Simulation summary

crystal & symmetry & system & theory & remark & ΔEf [eV/atom] & experiment \\
\hline
TlCuMnCl5 & C2/c & - & r2SCAN+U+rVV10 & - & -1.14 & - \\
α-rhodium(III) oxide & - & - & DFT-PBE & - & -0.67 & Rh2O3 (phase not stated): formation enthalpy = -383 kJ/mol, or -0.7939 eV/atom (298 K) \\
FGaN & No. 12 & - & DFT-HSE06 & doubtful: it includes the strain energy of another functional's geometry & -1.00 & - \\
Br₈CdCsMn₂ & No. 147 & - & r2SCAN+U+rVV10 & - & -1.16 & - \\
Al₂MgSe₂Te₂ & No. 1 & - & r2SCAN+rVV10 & - & -0.91 & - \\
O₈RbRu₂ & No. 166 & - & DFT-r2SCAN & - & -0.96 & - \\
PrRbSe₂ & No. 166 & - & r2SCAN+rVV10 & - & -2.02 & - \\
Hf₃Ni₂Sc & No. 26 & - & DFT-r2SCAN & - & -0.35 & - \\
CuNi₂SiZn₂ & No. 123 & - & DFT-r2SCAN & - & -0.30 & - \\
Co₂Ge₃Ni & No. 12 & - & DFT-r2SCAN & doubtful: it relaxed to a cell whose proportions differ from the given one's by over 8% & 0.09 & - \\
CsGdHgSe3 & Cmcm & - & B3LYP & - & -1.39 & - \\
BiGa₂SbSe₈ & No. 65 & - & DFT-PBEsol & - & -0.02 & - \\
As₂CaCoMn & No. 8 & - & DFT-r2SCAN & - & -0.67 & - \\
Zr3FeB4 & Pmmm & - & DFT-r2SCAN & - & -0.76 & - \\
Ba₅Se₄Te & No. 71 & - & DFT-HSE06 & - & -2.24 & - \\
S₂Se₃SnY₆ & No. 12 & - & DFT-r2SCAN & - & -1.90 & - \\
Cl₅RbU & No. 15 & - & r2SCAN+U & - & -2.16 & - \\
CrTi₁₀V & No. 189 & superlattice with 2/2 periodicity & DFT-PBEsol & - & 0.11 & - \\
Be₄La₂Zr & No. 166 & - & r2SCAN+rVV10 & - & -0.07 & - \\
BiTiW₈ & No. 129 & - & DFT-r2SCAN & - & -0.02 & - \\
calcium thioaluminate (CaAl₂S₄) & No. 70 & - & DFT-r2SCAN & - & -1.64 & - \\
rock-salt cesium fluoride & No. 225 & - & r2SCAN+rVV10 & - & -2.92 & formation enthalpy = -530.8 kJ/mol (B1, 298 K) \\
YZrIr2Al & I-4m2 & - & DFT-r2SCAN & - & -0.93 & - \\
CuCrS2 & P63mc & - & DFT-HSE06 & - & -0.80 & - \\
AgAlIn₄Se₈ & No. 111 & - & DFT-PBEsol & - & -0.51 & - \\
Cd₂O₃Zn & No. 36 & - & PBEsol+D3 & doubtful: it includes the strain energy of another functional's geometry & -1.18 & - \\
Ni₅Zr₃ & No. 123 & - & DFT-r2SCAN & - & -0.35 & - \\
CuIn₂PS₂ & No. 119 & - & DFT-r2SCAN & - & -0.55 & - \\
CrIn₂Na₃O₆ & No. 12 & - & r2SCAN+U & - & -2.03 & - \\
A15 niobium-germanium & No. 223 & - & DFT-PBEsol & - & -0.33 & - \\
CoHfNiSc & No. 216 & - & DFT-r2SCAN & - & -0.37 & - \\
La₄O₃Sr₃ & No. 139 & - & r2SCAN+rVV10 & - & -1.75 & - \\